First-principles data

- Li₂GeSe₃ [Cc, #9]: PET-OMAD-S (machine-learned potential) volume of the conventional unit cell (Z = 4) 556.9 Å³, volume per atom 23.21 Å³